Calculated properties

* Fe2Al (space group I4_1/amd): DFT-r2SCAN V_zz(Al) -0.74 ×10²¹ V/m², asymmetry parameter of the electric field gradient at Al 0.17, magnitude of C_Q(Al) 2.61 MHz, highest pure quadrupole resonance frequency of aluminum 0.778 MHz
* K5ClF4 (space group R-3m): DFT-r2SCAN V_zz(Cl) 2.94 ×10²¹ V/m², asymmetry parameter of the electric field gradient at Cl 0.00, magnitude of C_Q(Cl) 5.81 MHz, highest pure quadrupole resonance frequency of chlorine 2.90 MHz
* humboldtine (FeC2O4·2H2O): r²SCAN+U+rVV10 V_zz(Fe) 17.4 ×10²¹ V/m², asymmetry parameter of the electric field gradient at Fe 0.22, V_zz(C) 3.67 ×10²¹ V/m², asymmetry parameter of the electric field gradient at C 0.27
* K2ReI2Br4 (space group C2/m): r²SCAN+rVV10 V_zz(K) 0.195 ×10²¹ V/m², asymmetry parameter of the electric field gradient at K 0.17, magnitude of C_Q(K) 0.284 MHz, highest pure quadrupole resonance frequency of potassium 0.143 MHz, V_zz(Re) 4.21 ×10²¹ V/m², asymmetry parameter of the electric field gradient at Re 0.03
* CuFe(NO)(CN)5 (space group I4mm): DFT-r2SCAN V_zz(O) 5.47 ×10²¹ V/m², asymmetry parameter of the electric field gradient at O 0.00, magnitude of C_Q(O) 3.38 MHz, highest pure quadrupole resonance frequency of oxygen 1.02 MHz
* LaInGaSn (space group Pmmm): DFT-r2SCAN V_zz(Sn) 17.4 ×10²¹ V/m², asymmetry parameter of the electric field gradient at Sn 0.05
* La4SbTe7 (space group P-4m2): r²SCAN+rVV10 V_zz(Sb) -45.9 ×10²¹ V/m², asymmetry parameter of the electric field gradient at Sb 0.00, magnitude of C_Q(Sb) 603 MHz, highest pure quadrupole resonance frequency of antimony 181 MHz
* La3Bi2S (space group P-3m1): r²SCAN+rVV10 V_zz(Bi) 2.69 ×10²¹ V/m², asymmetry parameter of the electric field gradient at Bi 0.00, magnitude of C_Q(Bi) 27.4 MHz, highest pure quadrupole resonance frequency of bismuth 4.57 MHz, V_zz(S) -1.63 ×10²¹ V/m², asymmetry parameter of the electric field gradient at S 0.00
* BaAg3In2 (space group P6/mmm): DFT-r2SCAN V_zz(In) -10.6 ×10²¹ V/m², asymmetry parameter of the electric field gradient at In 0.00, magnitude of C_Q(In) 197 MHz, highest pure quadrupole resonance frequency of indium 32.8 MHz
* BaCd2(AsO4)2 (space group R-3): DFT-r2SCAN V_zz(Ba) -2.25 ×10²¹ V/m², asymmetry parameter of the electric field gradient at Ba 0.00, magnitude of C_Q(Ba) 12.9 MHz, highest pure quadrupole resonance frequency of barium 6.43 MHz, V_zz(Cd) 1.28 ×10²¹ V/m², asymmetry parameter of the electric field gradient at Cd 0.00
* BaMnGaF7 (space group C2/c): r²SCAN+U V_zz(Ba) 4.02 ×10²¹ V/m², asymmetry parameter of the electric field gradient at Ba 0.34, magnitude of C_Q(Ba) 23.0 MHz, highest pure quadrupole resonance frequency of barium 11.7 MHz, V_zz(Ga) -2.36 ×10²¹ V/m², asymmetry parameter of the electric field gradient at Ga 0.50
* C16H15N3O (space group P21): r²SCAN+rVV10 V_zz(O) -17.6 ×10²¹ V/m², asymmetry parameter of the electric field gradient at O 0.26, magnitude of C_Q(O) 10.9 MHz, highest pure quadrupole resonance frequency of oxygen 3.23 MHz
* Ac3ScP2N6 (space group P-3m1): DFT-r2SCAN V_zz(Sc) -0.45 ×10²¹ V/m², asymmetry parameter of the electric field gradient at Sc 0.00, magnitude of C_Q(Sc) 2.39 MHz, highest pure quadrupole resonance frequency of scandium 0.512 MHz, V_zz(P) -7.96 ×10²¹ V/m², asymmetry parameter of the electric field gradient at P 0.00
* Ba2EuAlO5 (space group P2_1): DFT-r2SCAN V_zz(Al) -1.17 ×10²¹ V/m², asymmetry parameter of the electric field gradient at Al 0.50, magnitude of C_Q(Al) 4.15 MHz, highest pure quadrupole resonance frequency of aluminum 1.19 MHz
* NaPb2ScCl8 (space group P2/m): r²SCAN+rVV10 V_zz(Na) 0.47 ×10²¹ V/m², asymmetry parameter of the electric field gradient at Na 0.18, magnitude of C_Q(Na) 1.17 MHz, highest pure quadrupole resonance frequency of sodium 0.589 MHz, V_zz(Pb) 6.61 ×10²¹ V/m², asymmetry parameter of the electric field gradient at Pb 0.97
* KLi3Mn4F12 (space group Im-3): r²SCAN+U V_zz(K) 0.00 ×10²¹ V/m², V_zz(Li) 0.33 ×10²¹ V/m², asymmetry parameter of the electric field gradient at Li 0.09, magnitude of C_Q(Li) 0.315 MHz, highest pure quadrupole resonance frequency of lithium 0.158 MHz, V_zz(Mn) 0.99 ×10²¹ V/m²